Simulation summary

Crystal	Symmetry	System	Functional	Remark	Result
monoclinic Sr₂Mg₂As₃	No. 12	p-type carriers	HSE06 + spin-orbit coupling	-	highest power factor over relaxation time (300 K) 7.0 ×10¹⁰ W/(m K² s); highest power factor over relaxation time (600 K) 14 ×10¹⁰ W/(m K² s); highest power factor over relaxation time (900 K) 19 ×10¹⁰ W/(m K² s)
CuMg5	P4/mmm	-	SevenNet-0 (machine-learned potential)	-	bulk modulus 46 GPa
triclinic C₃₁H₁₆Br₂N₉	No. 2	at 1.5 GPa	rVV10	doubtful: the cell isn't fully relaxed	theoretical band gap 0.05 eV
tetragonal ordered AuMg₀.₅Zn₀.₅As	No. 115	-	GGA-PBEsol	-	formation energy -0.09 eV/atom
tetragonal CrCoCuCd	No. 129	-	GGA-PBEsol	-	density of states within about 0.2 eV of the Fermi level 1.249 states/eV per atom; spin polarisation near the Fermi level 58.97 %; largest spin moment on one atom 2.393 μB
tetragonal ordered Hg₀.₇₅Cd₀.₂₅S	No. 121	Li_Cd	DD-RSH-CAM	-	transition level above valence band (+1/-1) 0.45 eV; transition level below conduction band (+1/-1) 0.55 eV
monoclinic Cs₂HgZn₂SnTe₆	No. 15	-	r2SCAN+rVV10	-	shear modulus 8 GPa; Young's modulus 22 GPa
orthorhombic MoO₃	No. 63	p-type carriers	HSE06 + spin-orbit coupling	-	Seebeck coefficient at 300 K (doping 1e+18 per cm³) 673 μV/K; Seebeck coefficient at 300 K (doping 1e+19 per cm³) 475 μV/K; Seebeck coefficient at 300 K (doping 1e+20 per cm³) 276 μV/K; Seebeck coefficient at 300 K (doping 1e+21 per cm³) 87 μV/K
monoclinic Ce₃NdPm₂N₆	No. 12	-	r²SCAN	-	electrons per atom (filled shells, Ce 5d) 1.6; band centre from the Fermi level (filled shells, Ce 5d) -2.92 eV; electrons per atom (filled shells, Ce 4f) 1.0; band centre from the Fermi level (filled shells, Ce 4f) -1.12 eV; electrons per atom (filled shells, Nd 5d) 1.6; band centre from the Fermi level (filled shells, Nd 5d) -2.67 eV
TaWRh4Ni2	P1	-	r²SCAN	-	volume 13.5 Å³/atom
orthorhombic CuSiO₃	No. 51	Pd_Cu, 1 in 6	AK13	not the ground state	net spin moment of the cell 5 μB; largest spin moment on one atom 0.693 μB
monoclinic Ba₂CaUO₆	No. 14	(0 0 1) slab, outermost layer 2 O, subsurface CaU, from the bulk band edges	HSE	-	surface ionization energy 5.08 eV